Simulation summary

r2SCAN+rVV10 predicts that intermetallic Ba7SrPd3 (space group Cm, no. 8) has a ⟨V_Bader⟩(Ba) of 50.0 Å3, a ⟨V_Bader⟩(Sr) of 40.4 Å3 and a ⟨V_Bader⟩(Pd) of 43.9 Å3.
r²SCAN gives the lanthanum nickel gallium germanide La3NiGa3Ge2 (space group P-62m, no. 189) a ⟨V_Bader⟩(La) of 22.6 Å3, a ⟨V_Bader⟩(Ni) of 17.1 Å3, a ⟨V_Bader⟩(Ga) of 20.5 Å3 and a ⟨V_Bader⟩(Ge) of 26.7 Å3.
r²SCAN gives the lanthanum magnesium platinum phosphide LaMgPt2P2 (space group P-3m1, no. 164) a ⟨V_Bader⟩(La) of 20.2 Å3, a ⟨V_Bader⟩(Mg) of 5.9 Å3, a ⟨V_Bader⟩(Pt) of 24.3 Å3 and a ⟨V_Bader⟩(P) of 19.2 Å3.
r2SCAN+U gives the rubidium sodium plutonium oxide Rb2NaPu3O12 (space group R-3m, no. 166) a ⟨V_Bader⟩(Rb) of 31.1 Å3, a ⟨V_Bader⟩(Na) of 8.2 Å3, a ⟨V_Bader⟩(Pu) of 13.2 Å3 and a ⟨V_Bader⟩(O) of 16.9 Å3.
r²SCAN predicts that Zr3Ag2Zn (space group P4/mmm) has a ⟨V_Bader⟩(Zr) of 16.9 Å3, a ⟨V_Bader⟩(Ag) of 23.5 Å3 and a ⟨V_Bader⟩(Zn) of 19.8 Å3.
r2SCAN+rVV10 gives the strontium calcium gallium nitride SrCa2GaN (space group P4/mmm, no. 123) a ⟨V_Bader⟩(Sr) of 20.3 Å3, a ⟨V_Bader⟩(Ca) of 15.5 Å3, a ⟨V_Bader⟩(Ga) of 50.0 Å3 and a ⟨V_Bader⟩(N) of 20.8 Å3.
r²SCAN gives intermetallic Ca4Ni3Ga (space group Pmm2, no. 25) a ⟨V_Bader⟩(Ca) of 16.1 Å3, a ⟨V_Bader⟩(Ni) of 29.3 Å3 and a ⟨V_Bader⟩(Ga) of 32.1 Å3.
r2SCAN+rVV10 gives C15H18N4 (space group P-1, no. 2) a ⟨V_Bader⟩(C) of 9.3 Å3, a ⟨V_Bader⟩(H) of 6.7 Å3 and a ⟨V_Bader⟩(N) of 13.4 Å3.
r2SCAN+rVV10 predicts that C3H5N3S (space group P2_1/c, no. 14) has a ⟨V_Bader⟩(C) of 8.6 Å3, a ⟨V_Bader⟩(H) of 5.2 Å3, a ⟨V_Bader⟩(N) of 15.3 Å3 and a ⟨V_Bader⟩(S) of 26.8 Å3.
r2SCAN+rVV10 predicts that C7H5Cl2NO (space group P-1, no. 2) has a ⟨V_Bader⟩(C) of 9.9 Å3, a ⟨V_Bader⟩(H) of 5.2 Å3, a ⟨V_Bader⟩(O) of 15.9 Å3, a ⟨V_Bader⟩(N) of 13.2 Å3 and a ⟨V_Bader⟩(Cl) of 28.5 Å3.
r2SCAN+U gives NiSe3O9 (space group Cc, no. 9) a ⟨V_Bader⟩(Ni) of 8.9 Å3, a ⟨V_Bader⟩(Se) of 11.1 Å3 and a ⟨V_Bader⟩(O) of 15.8 Å3.
r²SCAN predicts that La3PtAu2 (space group Immm) has a ⟨V_Bader⟩(La) of 23.1 Å3, a ⟨V_Bader⟩(Pt) of 34.4 Å3 and a ⟨V_Bader⟩(Au) of 35.5 Å3.
r²SCAN predicts that intermetallic BaRh2InGa (space group P4/nmm, no. 129) has a ⟨V_Bader⟩(Ba) of 24.5 Å3, a ⟨V_Bader⟩(Rh) of 23.2 Å3, a ⟨V_Bader⟩(In) of 20.8 Å3 and a ⟨V_Bader⟩(Ga) of 16.2 Å3.
r²SCAN gives Ti10Si3As3 (space group P-62m) a ⟨V_Bader⟩(Ti) of 11.6 Å3, a ⟨V_Bader⟩(Si) of 22.1 Å3 and a ⟨V_Bader⟩(As) of 22.2 Å3.
r²SCAN predicts that intermetallic Nb4CoGa (space group P4/mcc, no. 124) has a ⟨V_Bader⟩(Nb) of 16.6 Å3, a ⟨V_Bader⟩(Co) of 14.6 Å3 and a ⟨V_Bader⟩(Ga) of 17.1 Å3.
r2SCAN+rVV10 gives intermetallic BaSr3Pd (space group Pc, no. 7) a ⟨V_Bader⟩(Ba) of 50.8 Å3, a ⟨V_Bader⟩(Sr) of 44.7 Å3 and a ⟨V_Bader⟩(Pd) of 52.4 Å3.
r²SCAN predicts that the manganese scandium hafnium nitride MnSc3Hf3N8 (space group R-3m, no. 166) has a ⟨V_Bader⟩(Mn) of 7.6 Å3, a ⟨V_Bader⟩(Sc) of 8.8 Å3, a ⟨V_Bader⟩(Hf) of 10.5 Å3 and a ⟨V_Bader⟩(N) of 13.7 Å3.
r²SCAN predicts that YMg7 (space group Fm-3m) has a ⟨V_Bader⟩(Y) of 29.4 Å3 and a ⟨V_Bader⟩(Mg) of 23.8 Å3.
r²SCAN predicts that Na2In2B2P4O18H2 (space group P2_1/c, no. 14) has a ⟨V_Bader⟩(Na) of 9.1 Å3, a ⟨V_Bader⟩(In) of 11.4 Å3, a ⟨V_Bader⟩(H) of 2.4 Å3, a ⟨V_Bader⟩(B) of 1.1 Å3, a ⟨V_Bader⟩(P) of 2.7 Å3 and a ⟨V_Bader⟩(O) of 15.3 Å3.
r²SCAN predicts that intermetallic CrMnPd6 (space group P4/mmm, no. 123) has a ⟨V_Bader⟩(Cr) of 10.7 Å3, a ⟨V_Bader⟩(Mn) of 10.8 Å3 and a ⟨V_Bader⟩(Pd) of 16.2 Å3.
r²SCAN predicts that Ca2Au3Bi (space group P6/mmm) has a ⟨V_Bader⟩(Ca) of 14.1 Å3, a ⟨V_Bader⟩(Au) of 28.2 Å3 and a ⟨V_Bader⟩(Bi) of 31.6 Å3.
r²SCAN predicts that intermetallic LaMgFe2Al7 (space group Pbam, no. 55) has a ⟨V_Bader⟩(La) of 22.8 Å3, a ⟨V_Bader⟩(Mg) of 6.4 Å3, a ⟨V_Bader⟩(Fe) of 30.2 Å3 and a ⟨V_Bader⟩(Al) of 14.3 Å3.
r2SCAN+U+rVV10 predicts that the lithium indium vanadium chloride LiIn2VCl5 (space group Cmc2_1, no. 36) has a ⟨V_Bader⟩(Li) of 3.5 Å3, a ⟨V_Bader⟩(In) of 28.6 Å3, a ⟨V_Bader⟩(V) of 11.7 Å3 and a ⟨V_Bader⟩(Cl) of 30.2 Å3.
r²SCAN gives IrGa (space group C2/m) a ⟨V_Bader⟩(Ir) of 17.9 Å3 and a ⟨V_Bader⟩(Ga) of 10.4 Å3.
r²SCAN predicts that the tantalum ruthenium boride Ta3RuB7 (space group Cmcm, no. 63) has a ⟨V_Bader⟩(Ta) of 11.9 Å3, a ⟨V_Bader⟩(Ru) of 12.2 Å3 and a ⟨V_Bader⟩(B) of 7.9 Å3.
r2SCAN+rVV10 predicts that K2GeSe4 (space group P21/c) has a ⟨V_Bader⟩(K) of 21.7 Å3, a ⟨V_Bader⟩(Ge) of 15.6 Å3 and a ⟨V_Bader⟩(Se) of 37.2 Å3.
r²SCAN predicts that the lithium silver sulfide LiAgS (space group Fddd, no. 70) has a ⟨V_Bader⟩(Li) of 3.7 Å3, a ⟨V_Bader⟩(Ag) of 23.0 Å3 and a ⟨V_Bader⟩(S) of 29.8 Å3.
r²SCAN gives HgZr4(PO4)6 (space group R-3) a ⟨V_Bader⟩(Hg) of 21.2 Å3, a ⟨V_Bader⟩(Zr) of 10.1 Å3, a ⟨V_Bader⟩(P) of 2.8 Å3 and a ⟨V_Bader⟩(O) of 16.8 Å3.
r2SCAN+rVV10 predicts that SrGeAs2 (space group I-42d, no. 122) has a ⟨V_Bader⟩(Sr) of 20.9 Å3, a ⟨V_Bader⟩(Ge) of 18.6 Å3 and a ⟨V_Bader⟩(As) of 32.9 Å3.
r²SCAN predicts that MgHf2Pd2 (space group P4/mbm) has a ⟨V_Bader⟩(Mg) of 7.4 Å3, a ⟨V_Bader⟩(Hf) of 16.4 Å3 and a ⟨V_Bader⟩(Pd) of 27.2 Å3.
r²SCAN predicts that the strontium actinium aluminum oxide SrAcAl3O7 (space group Cmm2, no. 35) has a ⟨V_Bader⟩(Sr) of 17.0 Å3, a ⟨V_Bader⟩(Al) of 3.5 Å3, a ⟨V_Bader⟩(Ac) of 21.7 Å3 and a ⟨V_Bader⟩(O) of 16.9 Å3.
r²SCAN gives the calcium silver fluoride Ca3Ag2F8 (space group P2/m, no. 10) a ⟨V_Bader⟩(Ag) of 21.9 Å3, a ⟨V_Bader⟩(Ca) of 11.9 Å3 and a ⟨V_Bader⟩(F) of 15.7 Å3.